DFT results

BiCuAg [F4̄3m] was studied in PBEsol, where its conventional cell volume (12 atoms) equals 244.8 Å³.